According to DFT (r2SCAN), Hg2P3Br (space group Pbcn) has a bulk modulus of 50 GPa.

At the DFT (r2SCAN) level, cubic ZrNi$_4$Au (space group #216) shows a bulk modulus of 202 GPa.

At the DFT (r2SCAN) level, Mo3MnSi8 (space group C2/m) shows a bulk modulus of 204 GPa.

At the r2SCAN+rVV10 level, hexagonal Ti$_6$CoSi$_2$ (space group #189) shows a bulk modulus of 150 GPa.

At the r2SCAN+rVV10 level, monoclinic C$_6$H$_{16}$Cl$_2$GeP$_2$ (space group #15) shows a bulk modulus of 14 GPa.

At the r2SCAN+rVV10 level, monoclinic PtSnSe$_4$ (space group #10) shows a bulk modulus of 40 GPa.

According to DFT (PBEsol), hexagonal Hf$_4$SnPN$_2$ (space group #187) has a bulk modulus of 180 GPa.

According to DFT (r2SCAN), K2Ag2GeS4 (space group Fddd) has a bulk modulus of 25 GPa.

At the DFT (r2SCAN) level, ordered Hf$_{0.5}$Zr$_{0.5}$O$_2$ (space group #109) shows a bulk modulus of 195 GPa.

According to DFT (r2SCAN), Ti3Co4Al (space group P4/mmm) has a bulk modulus of 169 GPa.

At the r2SCAN+U level, LaGdCuTiO6 (space group P21) shows a bulk modulus of 143 GPa.

At the r2SCAN+U level, SrLaFeSnO6 (space group Pc) shows a bulk modulus of 168 GPa.

At the r2SCAN+rVV10 level, Ba2Bi (space group I4/mmm) shows a bulk modulus of 25 GPa.

At the SevenNet-l3i5+D3(BJ) (machine-learned potential) level, ScInAl2O6 (space group P-3m1) shows a bulk modulus of 195 GPa.

According to DFT (r2SCAN), trigonal Ca$_2$ScS$_3$ (space group #164) has a bulk modulus of 74 GPa.

According to DFT (PBEsol), TaNb2Ge2 (space group P4/mbm) has a bulk modulus of 198 GPa.

According to DFT (r2SCAN), Pd2Al3Sn (space group Pn-3m) has a bulk modulus of 118 GPa.

At the DFT (r2SCAN) level, trigonal BaHf(PO$_4$)$_2$ (space group #164) shows a bulk modulus of 73 GPa.

At the r2SCAN+rVV10 level, cubic RbUO$_3$ (space group #221) shows a bulk modulus of 148 GPa.

According to DFT (PBEsol), tetragonal FePdAs (space group #129) has a bulk modulus of 185 GPa.

According to DFT (r2SCAN), cubic Na$_6$O(SO$_4$)$_2$ (space group #225) has a bulk modulus of 49 GPa.

According to DFT (r2SCAN), monoclinic ScCo$_3$P$_2$ (space group #12) has a bulk modulus of 207 GPa.

According to DFT (r2SCAN), orthorhombic Ni$_2$TiSi (space group #62) has a bulk modulus of 193 GPa.

At the r2SCAN+rVV10 level, cubic GaHf$_3$N$_4$ (space group #221) shows a bulk modulus of 254 GPa.